At the a learned potential, on a structure that the potential relaxed and DFT didn't level, BaInSi5 (Pnma) shows a MLIP-relaxed volume (no DFT relaxation) of 21.77 Å^3/atom, an E_f (MLIP energy and geometry, not DFT-relaxed) of -0.130 eV per atom and a MLIP energy above competing phases (MLIP-relaxed structure, no DFT relaxation) of 85 meV/atom. According to a learned potential, on a structure that the potential relaxed and DFT didn't, Ba15Cu8O48PdW8 (C2, #5) has a MLIP-relaxed volume (no DFT relaxation) of 13.25 Å^3/atom, an E_f (MLIP energy and geometry, not DFT-relaxed) of -2.437 eV per atom and a MLIP energy above competing phases (MLIP-relaxed structure, no DFT relaxation) of 36 meV/atom. At the a learned potential, on a structure that the potential relaxed and DFT didn't level, the Au-Be compound AuBe2 (I4/mmm, #139) shows a MLIP-relaxed volume (no DFT relaxation) of 11.06 Å^3/atom, an E_f (MLIP energy and geometry, not DFT-relaxed) of -0.066 eV per atom and a MLIP energy above competing phases (MLIP-relaxed structure, no DFT relaxation) of 65 meV/atom.